{"formula": "NASICON-type NaZr2(PO4)3", "xc": "r2SCAN meta-GGA", "bulk modulus [GPa]": 94}
{"formula": "TaNb3Ga2", "sg": "Cmmm", "xc": "r2SCAN meta-GGA", "bulk modulus [GPa]": 173}
{"formula": "LaYSe3", "sg": "Pnma", "xc": "r²SCAN+rVV10", "bulk modulus [GPa]": 71}
{"formula": "Sr2Rh2P", "sg": "C2/c", "xc": "r2SCAN meta-GGA", "bulk modulus [GPa]": 64}
{"formula": "BaSrNb2O6", "sg": "P4/mmm", "xc": "r2SCAN meta-GGA", "bulk modulus [GPa]": 187}
{"formula": "ZrAl8C7", "sg": "R-3m", "xc": "r2SCAN meta-GGA", "bulk modulus [GPa]": 179}
{"formula": "BaSiN2", "sg": "R3", "xc": "r2SCAN meta-GGA", "bulk modulus [GPa]": 106}
{"formula": "Rb3OI", "sg": "Pm-3m", "xc": "DFT (PBEsol)", "bulk modulus [GPa]": 18}